Simulation summary

Q: What does r2SCAN give for cubic Mg4P6N12Se in I-43m, #217?
A: The pressure derivative of the band gap is 51.6 meV/GPa, the theoretical slope of Eg versus the natural logarithm of volume is -7.88 eV, the theoretical dE_g^dir/d ln V is -7.91 eV and the bulk modulus under hydrostatic loading is 153 GPa.

Q: What does r2SCAN+rVV10 give for C11H11N5O4 in P-1?
A: The pressure derivative of the band gap is -132 meV/GPa, the theoretical slope of Eg versus the natural logarithm of volume is 1.73 eV, the theoretical dE_g^dir/d ln V is 1.67 eV and the bulk modulus under hydrostatic loading is 13.2 GPa.

Task: estimate the r2SCAN result for trigonal BaMgIrO6 in P312, #149.
Answer: pressure derivative of the band gap 11.5 meV/GPa, theoretical slope of Eg versus the natural logarithm of volume -0.78 eV, theoretical dE_g^dir/d ln V -0.38 eV, volume scaling exponent of the magnetic moment 0.09 and bulk modulus under hydrostatic loading 68.1 GPa

Task: estimate the r2SCAN+rVV10 result for C13H16AgBrN2 in P-1.
Answer: pressure derivative of the band gap -85.7 meV/GPa, theoretical slope of Eg versus the natural logarithm of volume 0.76 eV, theoretical dE_g^dir/d ln V 1.84 eV and bulk modulus under hydrostatic loading 8.9 GPa

Q: What does r2SCAN give for Bi2RuO5 in P21/c?
A: The pressure derivative of the band gap is -12.9 meV/GPa, the theoretical slope of Eg versus the natural logarithm of volume is 0.95 eV, the theoretical dE_g^dir/d ln V is 1.05 eV, the volume scaling exponent of the magnetic moment is 0.45 and the bulk modulus under hydrostatic loading is 73.6 GPa.

Q: What does r2SCAN+U give for orthorhombic CaNi2O3(O2) in Pmmn, #59?
A: The pressure derivative of the band gap is 41.1 meV/GPa, the theoretical slope of Eg versus the natural logarithm of volume is -3.88 eV, the theoretical dE_g^dir/d ln V is -3.88 eV, the volume scaling exponent of the magnetic moment is 0.85 and the bulk modulus under hydrostatic loading is 94.5 GPa.

Q: What does r2SCAN+rVV10 give for tetragonal ordered Mg0.25Cd0.5Zn0.25Se in I-4, #82?
A: The pressure derivative of the band gap is 57.1 meV/GPa, the theoretical slope of Eg versus the natural logarithm of volume is -3.21 eV, the theoretical dE_g^dir/d ln V is -3.21 eV and the bulk modulus under hydrostatic loading is 56.2 GPa.

Q: What does r2SCAN+rVV10 give for monoclinic C6H5CuN4O2S in P2_1/c, #14?
A: The pressure derivative of the band gap is -23.2 meV/GPa, the theoretical slope of Eg versus the natural logarithm of volume is 0.36 eV, the theoretical dE_g^dir/d ln V is -0.40 eV and the bulk modulus under hydrostatic loading is 15.5 GPa.

Task: estimate the r2SCAN+U result for monoclinic Fe(SeO4)F in C2/c, #15.
Answer: pressure derivative of the band gap 7.5 meV/GPa, theoretical slope of Eg versus the natural logarithm of volume -0.35 eV, theoretical dE_g^dir/d ln V -0.35 eV, volume scaling exponent of the magnetic moment 0.01 and bulk modulus under hydrostatic loading 47.6 GPa

Task: estimate the r2SCAN result for triclinic RbCuNb3Cl9 in P-1, #2.
Answer: pressure derivative of the band gap 44.0 meV/GPa, theoretical slope of Eg versus the natural logarithm of volume -1.07 eV, theoretical dE_g^dir/d ln V -1.09 eV and bulk modulus under hydrostatic loading 24.3 GPa

Task: estimate the r2SCAN+rVV10 result for tetragonal Cs2YbMgBi2 in P-4m2, #115.
Answer: pressure derivative of the band gap 27.1 meV/GPa, theoretical slope of Eg versus the natural logarithm of volume -0.52 eV, theoretical dE_g^dir/d ln V -0.62 eV and bulk modulus under hydrostatic loading 19.1 GPa

Q: What does r2SCAN give for monoclinic KHAs2O6 in P2_1/c, #14?
A: The pressure derivative of the band gap is 71.8 meV/GPa, the theoretical slope of Eg versus the natural logarithm of volume is -2.67 eV, the theoretical dE_g^dir/d ln V is -2.88 eV and the bulk modulus under hydrostatic loading is 37.2 GPa.

Task: estimate the r2SCAN result for trigonal GdH3 in P-3c1, #165.
Answer: pressure derivative of the band gap -27.5 meV/GPa, theoretical slope of Eg versus the natural logarithm of volume 2.15 eV, theoretical dE_g^dir/d ln V 2.15 eV, volume scaling exponent of the magnetic moment 0.01 and bulk modulus under hydrostatic loading 78.1 GPa
Experimentally, GdH3 (P-3c1) has a bulk modulus of 80 GPa (hcp, pressure derivative fixed at 4, X-ray compression).

Q: What does r2SCAN give for cubic BiCu6O8 in Fm-3m, #225?
A: The pressure derivative of the band gap is -2.9 meV/GPa, the theoretical slope of Eg versus the natural logarithm of volume is 0.41 eV, the theoretical dE_g^dir/d ln V is 2.32 eV, the volume scaling exponent of the magnetic moment is 0.35 and the bulk modulus under hydrostatic loading is 139 GPa.

Task: estimate the r2SCAN+U result for tetragonal BiCrTiO6 in P4_2nm, #102.
Answer: pressure derivative of the band gap 9.4 meV/GPa, theoretical slope of Eg versus the natural logarithm of volume -1.83 eV, theoretical dE_g^dir/d ln V -1.83 eV, volume scaling exponent of the magnetic moment 0.21 and bulk modulus under hydrostatic loading 195 GPa

Q: What does r2SCAN+rVV10 give for monoclinic KBiP2S7 in P2_1/c, #14?
A: The pressure derivative of the band gap is 8.9 meV/GPa, the theoretical slope of Eg versus the natural logarithm of volume is -0.22 eV, the theoretical dE_g^dir/d ln V is 0.22 eV and the bulk modulus under hydrostatic loading is 24.6 GPa.

Task: estimate the r2SCAN result for alpha-AgSbS2 in C2/c.
Answer: pressure derivative of the band gap -86.7 meV/GPa, theoretical slope of Eg versus the natural logarithm of volume 2.01 eV, theoretical dE_g^dir/d ln V 2.05 eV and bulk modulus under hydrostatic loading 23.1 GPa

Q: What does r2SCAN give for orthorhombic GdMoB4 in Pbam, #55?
A: The pressure derivative of the band gap is -4.9 meV/GPa, the theoretical slope of Eg versus the natural logarithm of volume is 1.07 eV, the theoretical dE_g^dir/d ln V is 0.27 eV, the volume scaling exponent of the magnetic moment is 0.03 and the bulk modulus under hydrostatic loading is 216 GPa.

Q: What does r2SCAN give for monoclinic GdRuO4 in C2/c, #15?
A: The pressure derivative of the band gap is -9.1 meV/GPa, the theoretical slope of Eg versus the natural logarithm of volume is 1.45 eV, the theoretical dE_g^dir/d ln V is 1.30 eV, the volume scaling exponent of the magnetic moment is 0.07 and the bulk modulus under hydrostatic loading is 160 GPa.

Task: estimate the r2SCAN+rVV10 result for orthorhombic CuAsTe2 in Pnma, #62.
Answer: pressure derivative of the band gap 55.1 meV/GPa, theoretical slope of Eg versus the natural logarithm of volume -2.12 eV, theoretical dE_g^dir/d ln V -2.05 eV and bulk modulus under hydrostatic loading 38.4 GPa

Task: estimate the r2SCAN+rVV10 result for trigonal MgBr2 in P-3m1, #164.
Answer: pressure derivative of the band gap -16.7 meV/GPa, theoretical slope of Eg versus the natural logarithm of volume 0.31 eV, theoretical dE_g^dir/d ln V 0.31 eV and bulk modulus under hydrostatic loading 18.5 GPa

Q: What does r2SCAN give for orthorhombic AgBiSeF2 in Cmcm, #63?
A: The pressure derivative of the band gap is -1.8 meV/GPa, the theoretical slope of Eg versus the natural logarithm of volume is 0.06 eV, the theoretical dE_g^dir/d ln V is -0.20 eV and the bulk modulus under hydrostatic loading is 35.4 GPa.

Q: What does r2SCAN give for trigonal SrHfTeO6 in P-31c, #163?
A: The pressure derivative of the band gap is 41.0 meV/GPa, the theoretical slope of Eg versus the natural logarithm of volume is -3.46 eV, the theoretical dE_g^dir/d ln V is -3.50 eV and the bulk modulus under hydrostatic loading is 84.3 GPa.

Task: estimate the r2SCAN+U+rVV10 result for monoclinic In2TiF8 in C2/m, #12.
Answer: pressure derivative of the band gap -9.0 meV/GPa, theoretical slope of Eg versus the natural logarithm of volume 0.37 eV, theoretical dE_g^dir/d ln V -0.53 eV and bulk modulus under hydrostatic loading 41.5 GPa